Simulation summary

Task: estimate the r2SCAN result for La₂MnO₂Se₂ (space group Cmc2₁).
Answer: S_vib at 50 K 27.3 J/(mol K), S_vib at 100 K 81.2 J/(mol K), S_vib at 200 K 166.6 J/(mol K), S_vib at 298 K 226.8 J/(mol K), S_vib at 600 K 342.3 J/(mol K) and S_vib at 1000 K 429.8 J/(mol K)

Task: estimate the r2SCAN+rVV10 result for Cs₃As₂ (space group C2/c).
Answer: ΔE_hull 2 meV per atom, cohesive energy 2.28 eV per atom, total DOS at the Fermi energy 0.47 per eV per atom, Sommerfeld parameter γ from the bare DOS at EF 5.55 mJ/(mol K²) and theoretical density 4.53 g/cc

Task: estimate the PBEsol+DMFT result for AuNi2In2 (space group I4mm).
Answer: Sommerfeld coefficient 15.020 mJ/(mol K²)

Q: What does r2SCAN give for Hf₂ZrNiPd₃As₄ (space group Pm)?
A: The ΔE_hull is 18 meV per atom, the cohesive energy is 5.11 eV per atom, the total DOS at the Fermi energy is 0.11 per eV per atom, the Sommerfeld parameter γ from the bare DOS at EF is 2.9 mJ/(mol K²), the theoretical density is 9.72 g/cc and the E_form (SOC) is -0.848 eV per atom.

Q: What does r2SCAN give for HfAsSe (space group Immm)?
A: The ΔE_hull is 9 meV per atom, the cohesive energy is 5.11 eV per atom, the total DOS at the Fermi energy is 0.14 per eV per atom, the Sommerfeld parameter γ from the bare DOS at EF is 0.96 mJ/(mol K²), the theoretical density is 9.12 g/cc and the E_form (SOC) is -1.188 eV per atom.

Q: What does r2SCAN give for SrP₃ (space group C2/m)?
A: The S_vib at 50 K is 11.2 J/(mol K), the S_vib at 100 K is 35.6 J/(mol K), the S_vib at 200 K is 80.0 J/(mol K), the S_vib at 298 K is 112.8 J/(mol K), the S_vib at 600 K is 178.0 J/(mol K) and the S_vib at 1000 K is 227.6 J/(mol K).

Task: estimate the PBEsol+DMFT result for TiRu₂RhAl₂ (space group Cmmm).
Answer: Sommerfeld coefficient 5.304 mJ/(mol K²)

Task: estimate the r2SCAN result for Bi₂O₂(SeO₄) (space group Ccce).
Answer: heat capacity Cv at 50 K 47.7 J/(mol K), heat capacity Cv at 100 K 92.7 J/(mol K), heat capacity Cv at 200 K 149.4 J/(mol K), heat capacity Cv at 298 K 177.3 J/(mol K), heat capacity Cv at 600 K 208.8 J/(mol K) and heat capacity Cv at 1000 K 218.7 J/(mol K)